WMnAl₂ intermetallic in P4mm; DFT-r2SCAN; EFG tensor eigenvalue V_zz for W 11.6 ×10²¹ V/m²; tungsten electric field gradient (EFG) asymmetry parameter 0.00; EFG tensor eigenvalue V_zz for Mn -2.49 ×10²¹ V/m²; manganese electric field gradient (EFG) asymmetry parameter 0.00; absolute value of eQV_zz/h at the manganese nucleus 19.9 MHz; highest-frequency Mn NQR line 5.97 MHz